Q: What does r²SCAN+rVV10 give for Fe4Te3S (P4mm)?
A: The shear elastic modulus is 18.7 GPa, the E-modulus is 45.3 GPa, the ν is 0.21, the calculated density is 5.68 g/cm^3, the bulk modulus is 23.6 GPa and the universal elastic anisotropy (A_U) is 1.1.

Task: estimate the r2SCAN result for Ho2V2C3(10-1) surface (C2/m).
Answer: E_vac − E_F 4.04 eV

Q: What does r2SCAN give for the Mössbauer hyperfine parameters of 121Sb in Sr6Au5Sb (Immm)?
A: The Sb isomer shift relative to InSb is 0.84 mm/s, the Sb quadrupole coupling constant is 1.00 mm/s, the main component V_zz of the EFG tensor at Sb is -2.28 ×10²¹ V/m² and the Sb-site field-gradient asymmetry parameter is 0.21.

Task: estimate the r2SCAN result for ordered Ba0.25Sr0.75PtTe (C2/m) (-0.5% uniaxial strain along [010]).
Answer: ΔE vs. the undeformed cell 0.136 meV per atom and axial stress under uniaxial loading (tensile positive) -0.346 GPa

Task: estimate the r²SCAN+U result for Ca2CoScO6 (P21/c).
Answer: calculated density 4.17 g/cm^3

Task: estimate the r²SCAN+rVV10 result for FrRuS2 (Immm).
Answer: enthalpy of formation -0.79 eV per atom

Task: estimate the r2SCAN result for Au3GeBi2 (Imm2).
Answer: ħω_p (intraband, unscreened) 6.13 eV, minimum unscreened plasma energy over polarizations 5.18 eV, position of the lowest plasmon resonance 11.11 eV, LSPR quality factor −ε′/ε″ (λ = 633 nm) 0.68, solar absorptance of an opaque sample 25 % and visible light transmission (VLT) through a 10 nm film 15 %

Q: What does r2SCAN give for Sc2AgGa (Fm-3m)?
A: The ⟨v_F⟩ is 3.277 10⁵ m/s.

Task: estimate the PBEsol result for PbGe3Si (Imm2) (+1.5% uniaxial strain along [010]).
Answer: atomic volume 25.5 Å3/atom

Q: What does r2SCAN give for the Mössbauer hyperfine parameters of 193Ir in Mg2NiIr3Sn4 (P-4m2)?
A: The site-averaged isomer shift δ_IS (rel. to Ir metal) is -0.02 mm/s.

Task: estimate the r2SCAN result for Y2NiAuGa4 (Amm2).
Answer: ε″ (interband, 3 eV) 16 and ε″ (interband, 5 eV) 9.5

Q: What does r²SCAN + spin-orbit coupling give for holes in MgZn2(AsO4)2 (P21/c)?
A: The peak thermoelectric power factor per relaxation time at 300 K is 15 ×10¹⁰ W/(m K² s), the peak thermoelectric power factor per relaxation time at 600 K is 16 ×10¹⁰ W/(m K² s) and the peak thermoelectric power factor per relaxation time at 900 K is 15 ×10¹⁰ W/(m K² s).

Task: estimate the r2SCAN result for wurtzite GaN (P63mc).
Answer: average κ_L at 300 K 232.8 W m⁻¹ K⁻¹, κ_L (⊥ c, 300 K) 235.2 W m⁻¹ K⁻¹, c-axis phonon thermal conductivity κ_ph at T = 300 K 228.1 W m⁻¹ K⁻¹ and average lattice thermal conductivity of the isotopically pure crystal at 300 K 318.4 W m⁻¹ K⁻¹
In experiments on GaN (P63mc), the thermal conductivity is 2.4 W/(cm K), the thermal conductivity is 2 W/(cm K), or 200 W/(m K) (single crystal, 1e+18 carriers per cm³, in the basal plane, 298 K, n-type, laser flash) and the thermal conductivity is 2 W/(cm K) (single crystal, 1e+18 carriers per cm³, along c, 298 K, n-type, laser flash).

Q: What does BLYP give for KAl3(SO4)2(OH)6 (R-3m)?
A: The sound velocity, longitudinal is 6.13 km s⁻¹, the transverse sound velocity v_t is 3.86 km s⁻¹ and the Debye temperature (Θ_D) is 563 K.

Q: What does HSE06 give for TiTa2Mo3 (P4/mmm)?
A: The N(E) within ~0.2 eV of E_F is 0.887 states/eV per atom, the elastic constant C11 is 314.4 GPa, the elastic constant C12 is 154.5 GPa, the elastic constant C13 is 199.6 GPa, the elastic constant C33 is 270.9 GPa and the elastic constant C44 is -9.21 GPa.

Task: estimate the r²SCAN+rVV10 result for Y3Sb2S (Immm).
Answer: ρ × λ (worst axis) 27.4 ×10⁻¹⁶ Ω m²

Q: What does r²SCAN+DMFT at 600 K with a fixed double counting, paramagnetic, with an assumed rate for phonons give for Fe4Co8Ga3Ge (R-3m)?
A: The ρ(T = 600 K) calculated within DMFT is 195 uOhm cm and the S(600 K) from paramagnetic DMFT is -25 μV K⁻¹.

Task: estimate the r²SCAN+U result for CoBO3 (R-3c).
Answer: specific isochoric heat capacity c_v at T = 298 K 0.593 J/(g K)

Task: estimate the r²SCAN+rVV10 with HSE06 band edges result for trigonal Sb2Te(0001)/orthorhombic TlI(001) (remark: this method failed a lab check: a barrier's change between two metals on one substrate).
Answer: Φ_Bp 1.27 eV

Task: estimate the r²SCAN + spin-orbit coupling result for As2TeSe2 (R-3m).
Answer: magnitude of the valence-band spin splitting 0.00 meV, valence-band linear Rashba/Dresselhaus spin-splitting coefficient 0.00 eV Å, conduction band spin-splitting energy 0.00 meV and conduction band spin splitting parameter α_c 0.00 eV Å

Task: estimate the r2SCAN result for Mg6Rh2Pt (P42/mnm).
Answer: DOS at the Fermi level 0.44 per eV per atom

Q: What does optB86b-vdW give for MgAu6Ag (P-6m2)?
A: The N(E) within ~0.4 eV of E_F is 0.305 states/eV per atom.

Task: estimate the r2SCAN result for Ba2RhPdZn6 (Fm-3m).
Answer: highest NQR transition frequency for Zn 11.4 MHz

Q: What does PBEsol give for K5H4I (Immm) (remark: without LO-TO splitting)?
A: The highest phonon wavenumber at q = 0 (without LO–TO splitting) is 690 cm⁻¹.

Task: estimate the r2SCAN result for Ba3HfMn2O9 (P-3m1) (+3% shear strain between [0001] and [11-20]) (remark: doubtful).
Answer: electron effective mass 0.61 mₑ

Task: estimate the r2SCAN result for Mg3Ag2Al4 (C2/m).
Answer: Ag 4d projected DOS at the Fermi level (states/eV per Ag atom) 0.037 and Al 3p projected DOS at the Fermi level (states/eV per Al atom) 0.34

Task: estimate the r2SCAN result for ordered Sr0.5Ca0.5ZnSi (P-3m1).
Answer: mean Bader basin volume V_Bader of Sr 19.8 Å³, mean Bader basin volume V_Bader of Ca 14.2 Å³, mean Bader basin volume V_Bader of Zn 20.2 Å³ and mean Bader basin volume V_Bader of Si 30.0 Å³

Task: estimate the r²SCAN+U shifted to the HSE06 gap result for LaTiF6 (Immm).
Answer: optical absorption edge at 1 μm⁻¹ (direct transitions only) 3.31 eV, calculated absorption onset energy minus bandgap 0.21 eV, optical absorption edge at 10 μm⁻¹ (direct transitions only) 5.99 eV, direct absorption coefficient at 589 nm 0.00 per μm and ideal solar cell efficiency for a 0.5 μm thick absorber with direct absorption only 0.5 %

Q: What does CHGNet 0.3.0 (machine-learned potential) give for UVC2(100) surface (Pnma) (11.0 Å film)?
A: The specific surface energy is 2.40 J m⁻².

Q: What does r2SCAN give for the neutral point defect V_{Mg} in ordered Mg0.75Zn0.25O (Cm) (site 2a at 0.25 0 0.92, Mg-rich)?
A: The unrelaxed formation energy E_f is 9.73 eV and the ΔM_net is 2 μ_B.

Q: What does r²SCAN+rVV10 give for Fm-3m Au(100) on Ia-3 Dy2O3(110) (remark: this method failed a lab check: work of separation)?
A: The separation work is 1.10 J m⁻².

Task: estimate the r2SCAN result for the neutral point defect V_{Mg} in Mg5PdCd4Si10P20 (I-4).
Answer: total magnetic moment change ΔM upon vacancy formation 1.25 μ_B